Calculated properties

r2SCAN+rVV10 predicts that TiNF (space group Pmmn) (remark: without LO-TO splitting) has a highest optical phonon frequency at Γ of 668 cm-1. PBE+D3(BJ) predicts that a nanosheet of HfTaS2Se2 (space group Pm) (1 layer thick) has an energy of cleavage of 0.51 J/m². r2SCAN+rVV10 predicts that Rb2MgSnO4 (space group Pnnm) has a density of 5.51 g/cm3, a decomposition energy (negative if stable) of 65 meV/atom and an energy of cohesion of 4.35 eV atom⁻¹. PBE+U gives Co2Fe3AlO8 (space group R3m) a density of 4.85 g/cm3.